Computed values

HgS (P4_2/mnm, tetragonal) | PET-OMAD-S (machine-learned potential) | unit cell volume: 212.8 Å³ | number of atoms in the cell: 8
Ga2AlP3 (Cm, monoclinic) | PET-OMat-S+D3(BJ) (machine-learned potential) | unit cell volume (24 atoms): 484.8 Å³ | volume per atom: 20.20 Å³